formula; symmetry; system; theory; magnetic-ion contribution to the states at the poorer edge of the DMFT gap (0 if there is no gap or a wide band sets it) [%]
TiMnRuAl; F-43m; double counting: fixed, bands: pbesol, kelvin: 600; PBEsol+DMFT at 600 K with a fixed double counting; 0.00